Na₂O₇Sb₄ (space group C2/c, #15) (evaluated at temperature T = 300 K) was studied in r2SCAN, where its ω at 50% κph accumulation (100 nm grains) equals 38 cm-1 and its ω at 90% κph accumulation (100 nm grains) equals 227 cm-1. Conduction-band electrons in F₈GeZn₃ (space group Cm, #8) was studied in r2SCAN + spin-orbit coupling, where its Seebeck coefficient S at T = 300 K and doping concentration 1e+18 cm⁻³ equals -568 μV/K, its Seebeck coefficient S at T = 300 K and doping concentration 1e+19 cm⁻³ equals -374 μV/K, its Seebeck coefficient S at T = 300 K and doping concentration 1e+20 cm⁻³ equals -203 μV/K and its Seebeck coefficient S at T = 300 K and doping concentration 1e+21 cm⁻³ equals -65 μV/K. Within HSE12, AsNY₂ (space group P4/mmm, #123) (external pressure of 5 GPa) is found to have a calculated bandgap of 0.00 eV. Within WC, Co₂MoTi (space group I4/mmm, #139) (external pressure of 2.5 GPa) is found to have a density of states within about 0.2 eV of the Fermi energy of 1.133 states/eV per atom and a mean Fermi speed of 3.301 10⁵ m/s. Ge₂NbV₂Zr (space group P4mm, #99) was studied in r2SCAN, where its modulus of rigidity equals 73.3 GPa, its Young's modulus of elasticity equals 190 GPa, its Poisson's ratio σ equals 0.30, its D_calc equals 7.39 g/cm3, its B equals 156 GPa and its universal anisotropy index (5G_V/GR + KV/KR − 6) equals 3.7. YbCuAl2 (space group R-3m) was studied in r2SCAN (remark: metallic, and in good metals electrons carry most of the heat), where its bulk-to-shear modulus ratio equals 1.47, its longitudinal elastic wave velocity (vl) equals 4.86 km/s, its transverse sound velocity equals 2.90 km/s, its mean sound velocity vm equals 3.21 km/s, its ΘD equals 366 K and its minimum lattice thermal conductivity κ_min equals 0.87 W/m·K. Within r2SCAN, the 193Ir Mössbauer resonance in Cu₂InIrO₆ (space group C2/c, #15) is found to have an isomer shift at Ir nuclei with respect to a metallic Ir absorber of 0.04 mm/s. Measurements on TaAl3 (phase not stated) find a work function of 3 eV (1500 K, approximate). L12 tantalum trialuminide(111) surface was studied in r2SCAN, where its work function φ equals 4.46 eV.